* Mo<sub>4</sub>NbW<sub>5</sub> (space group P4/mmm, #123), pair of Nb_W and W_Nb antisite defects, charge: 0: r²SCAN energy to exchange two nearby atoms -0.33 eV
* columbite-type NiO<sub>6</sub>V<sub>2</sub>, at 300 K: r2SCAN+U lattice thermal conductivity (a) 5.6 W/(m K), lattice thermal conductivity (b) 4.9 W/(m K), lattice thermal conductivity (c) 7.7 W/(m K)
* BeMgO<sub>2</sub> (space group I-42d, #122): a fit to the RPA's screening (on r2SCAN's bands) inverse range of the screening 1.45 Å⁻¹
* amorphous Te<sub>20.9</sub>O<sub>66.9</sub>W<sub>5.7</sub>Na<sub>4.2</sub>Nb<sub>2.4</sub>: r2SCAN+rVV10 (remark: a learned potential made the glass) Cahill-Pohl minimum thermal conductivity at 300 K 0.60 W/(m K), Cahill-Pohl minimum thermal conductivity at high temperature 0.63 W/(m K), longitudinal speed of sound 3.27 km/s, transverse speed of sound 1.84 km/s
* Al<sub>2</sub>Pd<sub>3</sub> (space group P6<sub>3</sub>/mmc, #194): r²SCAN interband ε2 (0.5 eV) 124, interband ε2 (0.75 eV) 51, interband ε2 (1 eV) 37, interband ε2 (1.25 eV) 31, interband ε2 (1.5 eV) 29, interband ε2 (2 eV) 21
* F<sub>3</sub>OV (space group Cm, #8): r2SCAN+rVV10 energy above hull 17 meV/atom, cohesive energy 4.96 eV/atom, density 3.41 g/cm³ [experimental value: F3OV (phase not stated): density = 2.459 g/cm³ (293 K, pycnometry)]
* AgCaSb (space group P6<sub>3</sub>mc, #186): r2SCAN+rVV10 electron mass (in the ab plane) 0.29 m_e, electron mass (along c) 0.89 m_e
* Cr<sub>2</sub>MgO<sub>10</sub>P<sub>2</sub> (space group Fddd, #70): r2SCAN+U site moments (Cr) 1.84 μB
* CdTe<sub>2</sub>Zn (space group Cm, #8): r2SCAN+rVV10 non-polar reference's energy above the crystal 91.2 meV/atom
* CoSc (space group Pm-3m, #221): r²SCAN bulk modulus 101 GPa
* 3R-NbSe2 (space group R3m), Bi substituting for Se (site 1 of 2), 1 in 32: r2SCAN+D3(BJ) (remark: doubtful: the cells may differ in a second way, such as a distortion that only some of them made, so their differences needn't come from the stated change) density of states within about 0.4 eV of the Fermi level 0.598 states/eV per atom
* CaN (space group C2/m, #12): r²SCAN electrons per atom (filled shells, N 2p) 4.3, band centre from the valence band top (filled shells, N 2p) -2.57 eV